Computed values

When orthorhombic antiperovskite Ca₃SiO (Pnma) is calculated with r²SCAN with spin–orbit coupling (remark: The undoped crystal's own electrons and holes change the coefficient by 10 μV/K or more up to 10¹⁸ per cm³ at 600 K and up to 10¹⁹ at 900 K, and the second set's often at heavier doping and lower temperature too. Those values hang on the gap, and on giving electrons and holes the same relaxation time. r2SCAN usually makes a gap too narrow. HSE06 gives these bands a gap of 0.62 eV), the intrinsic S at 300 K is -35 μV/K, the intrinsic S at 600 K is 35 μV/K and the intrinsic S at 900 K is 49 μV/K. We ran r²SCAN on Ti₂Nb₂Co (I4/mmm) and found that its spectral extent of optical hyperbolicity is 0.00 eV and its mean imaginary part of the interband dielectric function from 800 to 2500 nm is 55.